Computed values

InBPAs (#25) was studied in DFT (LDA), where its incompressibility equals 96 GPa.